Computed values

r2SCAN+rVV10 gives Hf0.67Sc0.33Ox glass (remark: a learned potential made the glass) a mass density (ρ) of 7.84 g cm⁻³.
r²SCAN predicts that Gd2RuO5 [P2_1/c] has a calculated density of 8.55 g cm⁻³, an energy relative to competing phases of 72 meV/atom, an E_coh per atom of 6.32 eV/atom and a N(EF) of 0.21 per eV per atom.